We ran r2SCAN+U+rVV10 shifted to the HSE06 gap on VK2I4Br2 in C2/m, #12 and found that its refractive index at 589 nm nearly normal to the bc plane is 1.52, its refractive index at 589 nm at 6° to the c axis is 1.85 and its b-axis refractive index at 589 nm is 1.91.
We ran r2SCAN shifted to the HSE06 gap on AuCuRb2H6 in I4/mmm, #139 and found that its refractive index for 589 nm light polarised normal to the c axis is 2.82 and its n (E ∥ c, λ = 589 nm) is 1.96.